Simulation summary

| crystal | space group | theory | total magnetic moment per formula unit [μB] |
|---|---|---|---|
| CaHgO2 | R-3m | r²SCAN+rVV10 | 0.00 |